Calculated properties

Cd2SeBr2 (I-4m2)
functional: HSE06+D3
volume of the unit cell: 304.5 Å³
number of formula units Z: 2

LaNiZn (No. 62)
functional: DFT (PBE)
unit cell volume (12 atoms): 239.4 Å³